First-principles data

CuAl2-type AgIn₂ was studied in HSE06, where its unit cell volume (12 atoms) equals 272.2 Å³ and its volume per atom equals 22.68 Å³. InAl₃P₄ (Pmc2₁) was studied in r2SCAN, where its unit-cell volume equals 694.1 Å³, its number of formula units Z equals 4 and its volume per atom equals 21.69 Å³. Cr₅Al₄Si (P4/mmm) was studied in SevenNet-0 (machine-learned potential), where its unit cell volume (Z = 1) equals 128.8 Å³. VTe₂ (P6̄m2) was studied in r²SCAN+rVV10, where its volume of the unit cell equals 312.1 Å³, its number of formula units Z equals 4 and its volume per atom equals 26.01 Å³. Within SevenNet-0 (machine-learned potential), CsAlC₂S₅O (P1) is found to have a volume of the conventional unit cell of 228.9 Å³, a number of atoms in the cell of 10 and a volume per atom of 22.89 Å³. Within r²SCAN+rVV10, Sn₂Nb₂O₅ (C2/m) is found to have a unit cell volume (144 atoms) of 2406 Å³ and a volume per atom of 16.71 Å³. CaHgP (P6̄2m) was studied in MACE-MPA-0 (machine-learned potential), where its unit-cell volume (Z = 3) equals 210.6 Å³ and its volume per atom equals 23.40 Å³. Mo₂S₂SeTe (P3m1) was studied in PBE+D3(BJ), where its volume of the conventional unit cell equals 116.0 Å³ and its number of formula units Z equals 1.